r²SCAN gives Cu3HfO5 (Cm, no. 8) a volume of the unit cell (Z = 4) of 410.8 Å³.
GGA-PBE gives LiCuPbN2 (P-4m2, no. 115) a unit cell volume (5 atoms) of 68.27 Å³.
PET-OMat-S (machine-learned potential) gives zincblende gallium phosphide (F-43m, no. 216) a cell volume of 167.0 Å³, a number of atoms in the cell of 8 and a volume per atom of 20.87 Å³.
r²SCAN predicts that Ti2Mo (I4/mmm, no. 139) has a unit cell volume (Z = 2) of 98.64 Å³.
DFT-LDA gives YAg2Al3 (P6/mmm, no. 191) a conventional cell volume (Z = 3) of 326.7 Å³.
r²SCAN predicts that Hf5Fe4In (P4/mmm, no. 123) has a cell volume of 168.2 Å³ and a number of atoms in the cell of 10.
GGA-PBEsol gives Ga5AlP2As4 (R3, no. 146) a cell volume (hexagonal axes, 36 atoms) of 784.6 Å³ and a volume per atom of 21.79 Å³.
PBEsol+U gives TiO2-II (Pbcn) a cell volume V of 125.5 Å³ and a number of formula units Z of 4.
r2SCAN+rVV10 gives Cs3MgSn2Cl9 (P-3m1) a unit cell volume of 461.2 Å³ and a number of formula units Z of 1.
r2SCAN+U gives Ba4CaLaFe6O16 (P4/mmm, no. 123) a volume of the unit cell of 366.2 Å³ and a number of atoms in the cell of 28.
optPBE-vdW gives SC16 gallium arsenide (Pa-3, no. 205) a cell volume V of 357.0 Å³ and a number of atoms in the cell of 16.
r²SCAN predicts that LaEu2O4Br (R-3m, no. 166) has a conventional cell volume (hexagonal axes) of 438.0 Å³ and a number of formula units Z of 3.
r²SCAN predicts that Li13Zn4N7 (R3m, no. 160) has a unit cell volume (hexagonal axes) of 1450 Å³ and a number of atoms in the cell of 144.
r²SCAN gives ScSiO3 (P2_1/c, no. 14) a cell volume of 235.4 Å³ and a number of formula units Z of 4.
r²SCAN gives CrRu2Sn (R-3m, no. 166) a volume of the conventional unit cell (hexagonal axes) of 177.8 Å³ and a number of atoms in the cell of 12.
PET-OMat-S (machine-learned potential) predicts that Cd3SSe2 (I-4m2) has a unit-cell volume of 343.2 Å³ and a number of formula units Z of 2.
r²SCAN gives NbCoNi4 (F-43m, no. 216) a unit-cell volume (24 atoms) of 282.2 Å³.
r²SCAN predicts that KHf3N4 (R-3m, no. 166) has a conventional cell volume (hexagonal axes) of 318.2 Å³, a number of formula units Z of 3 and a volume per atom of 13.26 Å³.
PET-MAD-S 1.6 (machine-learned potential) gives PbGe6Si (P3m1, no. 156) a unit cell volume of 198.0 Å³ and a number of atoms in the cell of 8.
r²SCAN gives Sc2WCoOs4B2 (P4/mbm, no. 127) a volume of the unit cell (Z = 2) of 263.0 Å³.
BEEF-vdW gives Ti5Zn (P4/mmm, no. 123) a unit cell volume of 100.8 Å³ and a number of atoms in the cell of 6.
GGA-PBEsol gives ScIn2Al3N6 (P31m, no. 157) a unit cell volume (Z = 1) of 152.1 Å³.
r2SCAN+rVV10 predicts that CuInGa4Se8 (P-42m, no. 111) has a unit cell volume (Z = 1) of 338.1 Å³.
r²SCAN predicts that LuZr3 (Pmm2, no. 25) has a unit cell volume (4 atoms) of 98.08 Å³.